Calculated properties

* Cd2Hg2Te5Zn in I-4m2: HSE06 calculated least direct gap 0.88 eV, calculated band gap with spin-orbit coupling 0.58 eV, calculated least direct gap with spin-orbit coupling 0.58 eV
* Al2Ga4Mg3 in C2/m: r2SCAN formation energy -0.07 eV/atom